Calculated properties

* trigonal BaO6TeTi (P312), electrons as charge carriers: HSE06 with spin–orbit coupling highest power factor over relaxation time (300 K) 5.1 ×10¹⁰ W/(m K² s), highest power factor over relaxation time (600 K) 14 ×10¹⁰ W/(m K² s), highest power factor over relaxation time (900 K) 21 ×10¹⁰ W/(m K² s)
* tetragonal Cu4Sn (I4/m), (001) plane strained biaxially by +1.6%: optB88-vdW density of states within about 0.2 eV of the Fermi level 0.275 states/eV per atom, mean in-plane stress, positive in tension 0.928 GPa
* hexagonal INa3Te2 (P63/mmc): r2SCAN+rVV10 net moment 0.0 μB per atom
* Cu2MnSnSSe3 (Cm): DFT (PBEsol) lowest optical phonon at the zone centre (negative if imaginary) 57.40 cm⁻¹
* CsGaS2-mC16: r2SCAN+rVV10 mean electron mass 0.81 electron masses
* monoclinic O6Se2Te (P21/c), hole-type charge carriers: r2SCAN with spin–orbit coupling highest power factor over relaxation time (300 K) 12 ×10¹⁰ W/(m K² s), highest power factor over relaxation time (600 K) 28 ×10¹⁰ W/(m K² s), highest power factor over relaxation time (900 K) 41 ×10¹⁰ W/(m K² s)
* Pm-3m NbIr3(110) on Fm-3m CeO2(110): r2SCAN+rVV10 with HSE06 band edges (remark: this method failed a lab check: a barrier's change between two metals on one substrate) electron barrier 0.762 eV, hole barrier 2.72 eV
* Eu3Bi2S4F4 (I4/mmm), (101) surface, ending in F over Eu and S: r2SCAN+rVV10 work function 3.2 eV
* tetragonal GaNi2SbTi2 (I-42d), V_Ni center: r2SCAN with HSE06 band edges emission width at 300 K (electron capture at charge +1) 0.19 eV
* tetragonal Be4CdTe5 (I-4m2), Cu_Be center: the study of a defect (r2SCAN+rVV10, against HSE06's band edges, with one trapped carrier's self-interaction removed) defect's formation energy in mid-gap, under the growth that favours it -0.41 eV
* monoclinic PdRhSn6 (C2/m): DFT (r2SCAN) unscreened plasma energy of free electrons 4.19 eV, lowest plasmon 13.62 eV, plasmonic quality −ε1/ε2 at 633 nm 0.49, sunlight absorbed by an opaque piece 30 %, daylight through a 10 nm film 19 %, width of hyperbolic range 0.00 eV
* monoclinic SSe2Zn3 (Cc), H_i center, under the most favorable growth conditions for the defect: r2SCAN with HSE06 band edges formation energy with Fermi level in mid gap 2.02 eV